DFT results

## monoclinic Sc4Se5 (C2/m)
r2SCAN+rVV10 results
total spin moment per formula unit: 0.00 μB

## orthorhombic YMnTe3 (Pnma)
r2SCAN+rVV10 results
net magnetic moment: 4.06 μB/formula unit

## K2CoMnS4 (C222)
DFT (r2SCAN) results
total spin moment: 0.00 μB per formula unit

## hexagonal Fe6Ge2B (P-62m)
DFT (r2SCAN) results
net magnetic moment: 13.71 μB/formula unit

## BaCeCo2O6 (P4/mmm)
DFT (r2SCAN) results
remark: doubtful; another spin order may be lower
magnetic moment per formula unit: 3.16 μB

## layered perovskite RbLaNb2O7 (Imma)
r2SCAN+rVV10 results
total magnetic moment: 0.00 μB per formula unit

## Ba2CrReO6 (Fm-3m)
PBE+U results
remark: doubtful; another spin order may be lower
total moment μ_tot: 1.00 μB per formula unit

## orthorhombic FeOCl (Pmmn)
hybrid DFT (HSE06) results
remark: in its own antiferromagnetic order
magnetic moment: 0.00 μB/formula unit